First-principles data

GeSe₂ (germanium diselenide) (R3̄m) was studied in rev-vdW-DF2, where its unit cell volume (hexagonal axes, Z = 3) equals 210.3 Å³.
Within DFT-PBEsol, MoTiGeC₃ (P3m1) is found to have a unit cell volume (12 atoms) of 149.6 Å³.